Simulation summary

r2SCAN+rVV10 run on BaNb2O6(100) slab (Pmma) (remark: from the mean of two faces 1.3 eV apart; about 0.9 eV more on a face of like energy; the crystal distorts in a learned potential) finished: surface electron affinity (semilocal DFT) = 3.65 eV, surface semi-local DFT ionization potential (IP) = 6.01 eV
r2SCAN meta-GGA run on Ti4RhIr2 (R-3m) finished: mean atomic volume = 16.2 A^3/atom
DFT (PBEsol) run on zincblende Sn0.5Ge0.5, biaxially strained by +1.5% in the (001) plane finished: mean atomic volume = 29.1 A^3/atom
r2SCAN meta-GGA run on ScTaNb2C4 (P2/m) finished: principal component of the electric field gradient at the scandium site = 0.28 ×10²¹ V/m², ηQ(Sc) = 0.50, magnitude of CQ(Sc) = 1.51 MHz, position of the highest-frequency peak in the scandium NQR spectrum = 0.316 MHz, principal component of the electric field gradient at the tantalum site = -5.88 ×10²¹ V/m², ηQ(Ta) = 0.39
DFT (PBEsol) run on PbCdSn2Te4 (P2/m), -2.4% uniaxial strain along [001], other dimensions held (remark: without LO-TO splitting) finished: highest-frequency Γ mode without LO–TO splitting = 123 cm^-1
r2SCAN meta-GGA run on NaBeVO4 (I-4) finished: conduction-band effective mass = 5.10 m_e
r2SCAN meta-GGA run on Y3CuO6 (P-1) (remark: without LO-TO splitting) finished: highest-frequency Γ mode without LO–TO splitting = 639 cm^-1
r2SCAN+U shifted to the HSE06 gap run on Zn2Cr2O7 (Cm) finished: long-wavelength index of refraction = 2.28, high-frequency dielectric constant = 5.18, refractive index at a wavelength of 589 nm = 2.52, optical birefringence (λ → ∞) = 0.043, refractive-index anisotropy at 589 nm = 0.215, threshold energy for direct absorption of 1 per micrometer = 2.20 eV
r2SCAN meta-GGA run on FePt12Al3 (P4/mmm) finished: logarithmic volume derivative of the magnetic moment = 0.25, bulk modulus under hydrostatic loading = 248 GPa
r2SCAN + spin-orbit coupling run on CuAuGa2S4 (I-4) (remark: The undoped crystal's own electrons and holes change the coefficient by 10 μV/K or more up to 10¹⁹ per cm³ at 900 K, and the second set's often at heavier doping and lower temperature too. Those values hang on the gap, and on giving electrons and holes the same relaxation time. r2SCAN usually makes a gap too narrow. HSE06 gives these bands a gap of 1.59 eV) finished: Seebeck coefficient along a at zero doping and T = 600 K = -524 uV/K, Seebeck coefficient along a at zero doping and T = 900 K = -352 uV/K, intrinsic Seebeck coefficient along the c axis at 600 K = -490 uV/K, intrinsic Seebeck coefficient along the c axis at 900 K = -336 uV/K
vdW-DF-C09 run on Mg2CdI6 (C2/m) finished: frequency of the lowest Γ-point optical mode (negative values denote imaginary frequencies) = 39.53 cm^-1
r2SCAN with HSE06 band edges run on Ta5As4 on Si(111) (remark: this method failed its lab check) finished: electron injection barrier = 0.46 eV, hole injection barrier = 0.66 eV
r2SCAN meta-GGA run on Mn4Fe2Ga3 (C2/m) finished: computed band-gap energy = 0.00 eV
r2SCAN+U+rVV10 run on TlCdFe2Br8 (P1) finished: ΔE to next VB (same spin) = 0.42 eV
r2SCAN with HSE06 band edges run on Li7NbO6 (R3), Cl on O's site, site 9b at 0.05 0.35 0.93 (remark: further charges may be stable; The perfect crystal gains by a distortion that a defect or a carrier set off in another calculation, so it is probably unstable at 0 K, and these numbers are for the undistorted form) finished: (0/+) level relative to the valence band maximum = 4.38 eV
r2SCAN meta-GGA run on Mg6Pd5Pt (Cmmm) finished: computed band-gap energy (incl. SOC) = 0.00 eV